Simulation summary

Crystal & Symmetry & Method & Remark & Result \\
\hline
GaBiBr$_{4}$ & C2/m & r2SCAN+D4 & - & computed lowest direct bandgap 2.11 eV \\
HfGeO$_{4}$ (hafnium germanate) & Cmmm & DFT (PBE) & - & average electron effective mass 0.34 m0 \\
Sn$_{3}$IrBa & I4mm & DFT (r2SCAN) & - & solar absorptivity of a planar surface 43 %; LSPR quality factor −ε′/ε″ (λ = 800 nm) 0.41; reflectivity at 800 nm 62 %; light transmittance τ$_{v}$ of a layer of thickness 10 nm under daylight illumination 29 %; variation of reflectance R with polarisation at 800 nm 21 points \\
S$_{2}$O$_{7}$I$_{3}$Cl$_{3}$ & P1 & r2SCAN+D4 & - & volume 22.8 Å3/atom \\
WGeC$_{2}$ & P$\bar{4}$m2 & DFT (r2SCAN) & - & in-plane ρλ product 7.806 10⁻¹⁶ Ω m²; ρλ product along [001] 11.36 10⁻¹⁶ Ω m² \\
Cd2STe & R-3m & DFT (PBE) & - & volume 24.9 Å3/atom \\
CdSb$_{2}$O$_{6}$ & P$\bar{3}$1m & r2SCAN with independent particles and HSE06's gap, where absorption reaches 1 per μm & by direct transitions alone, 0.34 eV above the indirect gap & E(α = 1 μm⁻¹) 3.88 eV \\
TiGeO$_{4}$ & P2/c & DFT (r2SCAN) & - & density 5.27 g/cm3; cohesive energy 5.86 eV atom⁻¹ \\
Si$_{2}$H$_{6}$O$_{2}$ & P2$_{1}$ & r2SCAN+D4 & - & density 1.39 g/cm3; signed distance to the hull of all other phases (positive above) 125 meV per atom \\
romanechite-type Mn$_{5}$Na$_{2}$O$_{10}$ & - & r2SCAN+U & - & magnetic moment 0.29 Bohr magnetons per atom \\
Mo$_{2}$Ti & I4/mmm & DFT (PBE) & - & lowest optical phonon frequency at Γ (imaginary shown as negative) 215.0 1/cm \\
AlBaGeH & P3m1 & DFT (PBEsol) & - & elastic stiffness c33 61.97 GPa; elastic stiffness c44 43.59 GPa; Poisson's ratio (Voigt–Reuss–Hill average) 0.187; v$_{L}$ (polycrystal) 4.658 km s⁻¹; transverse acoustic velocity v$_{T}$ in polycrystalline form 2.889 km s⁻¹; elastic Debye temperature θ$_{D}$ 345.7 K \\